Q: What does r2SCAN+rVV10 give for ordered HgTe0.5Se0.5 in P-4m2, #115?
A: The unit cell volume (4 atoms) is 127.3 Å³.

Q: What does PBEsol give for cubic V4GaS8?
A: The cell volume is 859.0 Å³ and the number of formula units Z is 4.

Q: What does PBEsol give for Y2Ga2Si2N in I4/mmm?
A: The unit cell volume (Z = 2) is 250.6 Å³.

Task: estimate the HSEsol result for K3As4OBr2Cl4F7 in P1, #1.
Answer: unit cell volume (21 atoms) 523.1 Å³